| Compound | Space group | Theory | Reflectance at 450 nm [%] | Reflectance at 550 nm [%] | Reflectance at 633 nm [%] | Reflectance at 650 nm [%] |
|---|---|---|---|---|---|---|
| Ba₃Rh₂Zn₄ | C2/m, No. 12 | r²SCAN | 55 | 56 | 55 | 55 |
| Ta₆Zn₇ | R3̄m, No. 166 | r²SCAN | 49 | 53 | 57 | 57 |
| Pd₅Au₂Zn | I4/mmm, No. 139 | r²SCAN | 52 | 59 | 65 | 66 |
| NbPd₂Au | Pm, No. 6 | r²SCAN | 54 | 56 | 58 | 58 |
| Ni₃PtSi₄ | Pmm2, No. 25 | r²SCAN | 48 | 50 | 53 | 53 |
| Pd₃Hg | I4/mmm, No. 139 | r²SCAN | 53 | 59 | 64 | 64 |
| CaSn₂ | Cmmm, No. 65 | r²SCAN | 70 | 73 | 75 | 75 |
| Zr₂PdPtAl₂ | P6̄m2, No. 187 | r²SCAN | 55 | 49 | 55 | 56 |
| Y₄Bi₃As | Cmmm, No. 65 | r2SCAN+rVV10 | 39 | 38 | 39 | 39 |
| Rh₄SnSb₃ | Pm, No. 6 | r²SCAN | 46 | 51 | 53 | 53 |
| Y4Mg3 | I4/mmm | r²SCAN | 62 | 59 | 54 | 54 |
| Mn₂FeRu | F4̄3m, No. 216 | r²SCAN | 57 | 59 | 58 | 58 |